Computed values

When Rb2CmO3 in C2/m is calculated with r²SCAN, the energy above the hull (EAH) is 8 meV/atom, the cohesive energy per atom is 4.51 eV per atom, the DOS at the Fermi level is 0.48 per eV per atom, the γ_band is 1.37 ×10⁻⁴ k_B/K per atom, the volumetric mass density is 6.83 g cm⁻³ and the net magnetic moment is 6 μB per formula unit.